First-principles data

| crystal | symmetry | case | method | remark | result | experiment |
|---|---|---|---|---|---|---|
| rhombohedral barium bismuth oxide | R-3, #148 | - | PBEsol | - | lowest optical phonon at the zone centre (negative if imaginary) -36.61 cm⁻¹ | - |
| tetragonal NiRh4 | I4/m, #87 | at 5 GPa | HSE06 | - | lowest optical phonon at the zone centre (negative if imaginary) 139.0 cm⁻¹ | - |
| orthorhombic NbTiO4 | Cmmm, #65 | - | HSE06 | doubtful: the run may have ended in a false, metastable or unconverged electronic or spin state | lowest optical phonon at the zone centre (negative if imaginary) 71.46 cm⁻¹ | - |
| cubic AlNiRuMn | F-43m, #216 | uniaxial strain ε = +2.25% along [001] | SevenNet-0 (machine-learned potential) | - | lowest optical phonon at the zone centre (negative if imaginary) 126.2 cm⁻¹ | - |
| rhombohedral MgK2RbCsAs2 | R3m, #160 | - | r2SCAN | - | lowest optical phonon at the zone centre (negative if imaginary) 30.11 cm⁻¹ | - |
| trigonal ThAg2Br6 | P-31m, #162 | - | BEEF-vdW | - | lowest optical phonon at the zone centre (negative if imaginary) 18.84 cm⁻¹ | - |
| monoclinic Mg6SSe2Te3 | Pm, #6 | biaxial ε_∥ = +1.2%, (100) plane | PBEsol | - | lowest optical phonon at the zone centre (negative if imaginary) 36.81 cm⁻¹; mean electronic relative permittivity 5.239; long-wavelength refractive index (mean over directions) 2.289 | - |
| monoclinic ZrHfSe2Te2 | P2/m, #10 | - | BEEF-vdW | - | lowest optical phonon at the zone centre (negative if imaginary) -80.81 cm⁻¹ | - |
| scheelite-type CaMoO4 | I41/a | +2% uniaxial strain along [001], other dimensions held | PBEsol | - | lowest optical phonon at the zone centre (negative if imaginary) 100.9 cm⁻¹; mean electronic relative permittivity 4.008; long-wavelength refractive index (mean over directions) 2.002; birefringence (extraordinary less ordinary index) 0.011 | unstrained CaMoO4 (powellite, I41/a): refractive index 1.97 (at 589 nm, single listed index), size of the birefringence 0.011 (at 589 nm) |
| hexagonal ZnCaOTe | P6_3mc, #186 | - | PET-OMAD-S (machine-learned potential) | - | lowest optical phonon at the zone centre (negative if imaginary) 46.67 cm⁻¹; mean lattice thermal conductivity at 300 K 3.569 W/(m K); lattice thermal conductivity across the c axis at 300 K 4.232 W/(m K); lattice thermal conductivity along the c axis at 300 K 2.242 W/(m K); mean lattice thermal conductivity at 300 K with a single isotope of each element 3.633 W/(m K) | - |
| GaAl2N3 | I4/mmm | - | PBEsol | - | lowest optical phonon at the zone centre (negative if imaginary) 202.0 cm⁻¹; mean lattice thermal conductivity at 300 K 26.64 W/(m K); lattice thermal conductivity across the c axis at 300 K 29.94 W/(m K); mean lattice thermal conductivity at 300 K with a single isotope of each element 26.81 W/(m K) | - |
| ScZnIn2 | P4/mmm | - | PET-OMAD-S (machine-learned potential) | - | lowest optical phonon at the zone centre (negative if imaginary) 89.86 cm⁻¹ | - |
| orthorhombic Sc2GeO5 | Cmc2_1, #36 | same cell size and shape as Sc2SiO5 | rigid-ion Morse (force field) | - | lowest optical phonon at the zone centre (negative if imaginary) 111.5 cm⁻¹ | - |
| cubic AlNiRuNb | F-43m, #216 | - | HSE06 | - | lowest optical phonon at the zone centre (negative if imaginary) 130.6 cm⁻¹ | - |
| orthorhombic Zn2BeS3 | Imm2, #44 | at 3 GPa | PBEsol | - | lowest optical phonon at the zone centre (negative if imaginary) 89.41 cm⁻¹; mean electronic relative permittivity 5.880; long-wavelength refractive index (mean over directions) 2.425 | - |
| MgIrSb | F-43m | - | LDA | - | lowest optical phonon at the zone centre (negative if imaginary) 158.3 cm⁻¹ | - |
| rhombohedral Ag3K2CsSb2 | R-3m, #166 | - | r2SCAN | - | lowest optical phonon at the zone centre (negative if imaginary) 48.62 cm⁻¹; mean electronic relative permittivity 7.417; long-wavelength refractive index (mean over directions) 2.724 | - |
| CoAsS | Pmn21 | +3.6% shear strain between [010] and [001] | r2SCAN | - | lowest optical phonon at the zone centre (negative if imaginary) 161.2 cm⁻¹ | - |
| monoclinic K3CsFr2Cl6 | C2/m, #12 | same cell size and shape as Fr2CsK3Br6 | PBEsol | - | lowest optical phonon at the zone centre (negative if imaginary) 29.84 cm⁻¹; mean electronic relative permittivity 2.354; long-wavelength refractive index (mean over directions) 1.534 | - |
| ZrMoSe3Te | P3m1 | - | rVV10 | - | lowest optical phonon at the zone centre (negative if imaginary) 19.65 cm⁻¹ | - |
| tetragonal Sn4NiIr | P4/mmm, #123 | - | PET-OMat-S (machine-learned potential) | - | lowest optical phonon at the zone centre (negative if imaginary) 78.02 cm⁻¹ | - |
| rhombohedral Ga2In2S3Se | R3m, #160 | biaxial ε_∥ = +2%, (0001) plane | HSE06+D3(BJ) | - | lowest optical phonon at the zone centre (negative if imaginary) 24.73 cm⁻¹ | - |
| Ba2In3Ge | R-3m | - | r2SCAN | - | lowest optical phonon at the zone centre (negative if imaginary) 32.46 cm⁻¹ | - |
| triclinic LaSeO3F | P-1, #2 | - | PBEsol | - | lowest optical phonon at the zone centre (negative if imaginary) 36.42 cm⁻¹; mean electronic relative permittivity 2.995; long-wavelength refractive index (mean over directions) 1.731 | - |
| AlB3As4 | R3m | at 5 GPa | PBEsol | - | lowest optical phonon at the zone centre (negative if imaginary) 60.16 cm⁻¹ | - |
| tetragonal Na2RbSbO4 | I-42m, #121 | - | PBEsol | - | lowest optical phonon at the zone centre (negative if imaginary) 93.36 cm⁻¹; mean electronic relative permittivity 2.913; long-wavelength refractive index (mean over directions) 1.707; birefringence (extraordinary less ordinary index) 0.018 | - |
| monoclinic sulfurous oxychloride (SOCl2) | P2_1/m, #11 | at 1 GPa | rVV10 | - | lowest optical phonon at the zone centre (negative if imaginary) 52.58 cm⁻¹ | - |
| tetragonal Mg4CsPAs2 | P4/mmm, #123 | biaxial ε_∥ = -1%, (100) plane | vdW-DF3-opt1 | - | lowest optical phonon at the zone centre (negative if imaginary) 50.85 cm⁻¹ | - |
| tetragonal Zn4MgSSe4 | I-4m2, #119 | - | HSE06 | - | lowest optical phonon at the zone centre (negative if imaginary) 50.09 cm⁻¹ | - |
| trigonal ZnLiRbF6 | P312, #149 | uniaxial strain ε = -1.5% along [0001] | PET-OMAD-S (machine-learned potential) | - | lowest optical phonon at the zone centre (negative if imaginary) 64.10 cm⁻¹ | - |
| monoclinic silicon(IV) oxide (SiO2) | Cc, #9 | - | PBEsol | - | lowest optical phonon at the zone centre (negative if imaginary) 40.70 cm⁻¹ | - |
| tetragonal TiZrBa2N4 | P4mm, #99 | - | r2SCAN | - | lowest optical phonon at the zone centre (negative if imaginary) 79.28 cm⁻¹ | - |